ScPd5S (P4/mmm), (100) surface, ending in half a plane of ScPd2 over Pd3S; r2SCAN meta-GGA; tensile surface stress τ averaged over in-plane directions 1.2 N/m
K6S2Se (I4/mmm); DFT (PBEsol) (remark: doubtful); mass density 2.034 g/cm3
Al2PdCuTa2 (C2/m); HISS; calculated electronic band gap 0.0 eV
Nb3NiSe6 (P6322); r²SCAN + spin-orbit coupling; μ_orb of Ni (spins ∥ c) 0.066 Bohr magnetons; m_L(Ni) with spins along the a direction 0.058 Bohr magnetons
WNiGdNaO6 (P21); HSE06 hybrid DFT; ΔH_f -2.4 eV atom⁻¹
Al3In2Sc3N8 (P3m1), neutral In vacancy defect (site 2 of 2), 48-atom cell; DD-r²SCANH (remark: doubtful); calculated widest band gap in the vicinity of the Fermi level 1.525 eV
MgSrF4 (Cmc21), O dopant on a F site, site 4a at 0 0.08 0.57, in the growth that favours it most; r²SCAN with HSE06 band edges (remark: further charges may be stable); defect formation energy of the +2 charge state for E_F at the valence band edge -1.41 eV; defect formation energy of the 0 charge state for E_F at the valence band edge 1.68 eV; defect formation energy of the -1 charge state for E_F at the valence band edge 6.08 eV
L12 MnPt3 (Pm-3m); r²SCAN + spin-orbit coupling; m_L(Mn) with spins along the a direction 0.009 Bohr magnetons; m_L(Pt) with spins along the a direction 0.009 Bohr magnetons
Ga4NiNd (Cmcm); r2SCAN meta-GGA (remark: metallic, and in good metals electrons carry most of the heat); Pugh ratio (K/G) 1.76; longitudinal speed of sound 4.60 km s⁻¹; S-wave velocity V_S 2.61 km s⁻¹; mean sound velocity v_m 2.90 km s⁻¹; θ_Debye 333 K; minimum lattice thermal conductivity 0.81 W m⁻¹ K⁻¹
MnPbF6 (Fm-3m); r²SCAN+U; m*_DOS (electrons) 18 mₑ; effective conduction band density of states (300 K) 1.9e+21 cm^-3; splitting between the lowest CB and the next like-spin CB 0.00 eV; hole effective mass m_h* 0.56 mₑ; density-of-states mass m_d* for holes 1.4 mₑ; effective density of states at the valence band edge at room temperature 4.3e+19 cm^-3
MnCr3W2 (R-3m); r2SCAN meta-GGA; mean atomic volume 13 A^3/atom
Pm-3n V3Sn(111) on R3m InSe(0001); r²SCAN+rVV10 (remark: this method failed a lab check: work of separation); work of separation 1.93 J/m2
Al2Co3Ti2 (R3m); r2SCAN meta-GGA; mean atomic volume 13 A^3/atom
Al2BeGeAs4 (I-42m); r2SCAN meta-GGA; calculated minimum direct band gap 1.47 eV
Ti8Ge4AlSnPb2 (C2/m); BEEF-vdW; density of states within about 0.4 eV of the Fermi energy 0.658 states/eV per atom
trigonal PtSe2 (0001) on an antifluorite K2Te (111) substrate; r²SCAN+rVV10 (remark: this method failed a lab check: work of separation); work of separation 0.274 J/m2
Bi3O4Cl (C2/c); r2SCAN meta-GGA; average partial charge on bismuth by Bader partitioning 1.91 e; average partial charge on oxygen by Bader partitioning -1.24 e; average partial charge on chlorine by Bader partitioning -0.79 e
Ta12Na5N20 (C2/m); r2SCAN meta-GGA; bulk modulus K 145 GPa
FeC4PH12Br4 (F-43m); HSE06 hybrid DFT; calculated minimum direct band gap 3.30 eV
InMg2AsN4 (Pmn21); r2SCAN meta-GGA; lattice thermal conductivity along the most conductive direction at room temperature (BTE, r2SCAN) 40.34 W m⁻¹ K⁻¹
Sn2In2STe4 (P-3m1); DFT-LDA; density of states within about 0.2 eV of the Fermi energy 0.201 states/eV per atom; G_VRH 12.20 GPa; aggregate Young's modulus Y (VRH) 33.14 GPa; elastic constant C11 73.16 GPa; elastic constant C12 33.62 GPa; elastic constant C13 27.51 GPa
quaternary Heusler GaCoFeMn, +1.5% biaxial strain in the (001) plane; MACE-MPA-0 (machine-learned potential); E_strained − E_unstrained 2.757 meV/atom; average in-plane stress (tensile positive) 2.498 GPa
Mg3Se2S (Cc); HSE06 hybrid DFT; calculated minimum direct band gap 3.85 eV; calculated electronic band gap E_g with SOC included 3.75 eV
FeSrKF6 (P312); HSE06 hybrid DFT; calculated electronic band gap 5.5 eV
rhombohedral In5Cl9 (10-11)/tetragonal Sr3SiO5 (101) heterojunction; r²SCAN+rVV10 with HSE06 band edges; VBO (In5Cl9 − Sr3SiO5) -0.14 eV; CBO (In5Cl9 − Sr3SiO5) -2.07 eV
GaNbTiC (P63mc); PET-MAD-S 1.6 (machine-learned potential) (remark: without LO-TO splitting); highest phonon wavenumber at q = 0 (without LO–TO splitting) 635 cm⁻¹
SnNiZnO4 (Imma), at 600 K; r²SCAN+U; median heat-carrier MFP 90 nm; median speed of heat-carrying phonons 3.4 km s⁻¹; median heat-carrier lifetime 20 ps
Y3MnAlS7 (P63); r2SCAN meta-GGA; Pugh ratio (K/G) 1.66; longitudinal speed of sound 5.46 km s⁻¹; S-wave velocity V_S 3.16 km s⁻¹; mean sound velocity v_m 3.50 km s⁻¹; θ_Debye 379 K; minimum lattice thermal conductivity 0.87 W m⁻¹ K⁻¹
FeTaHf2 (P4/mmm); r²SCAN + spin-orbit coupling; magnetocrystalline anisotropy constant -2.11 MJ/m³; magnetic anisotropy ΔE -0.94 meV per magnetic atom; net spin magnetization 0.07 T
Bi2PtNiO8 (P2/m), Zr dopant on a Bi site, 1 in 4; TM (remark: doubtful: it includes the strain energy of another functional's geometry); energy of substitution -6.7 eV
Y3ScIr8 (R3m); r2SCAN meta-GGA; reflectance dip wavelength 740 nm; reflectance at the dip minimum 61 %
Pt6Ca2B (Fm-3m); r2SCAN meta-GGA; lightness (L*) 81; a* value 4; b* 3; C*_ab 5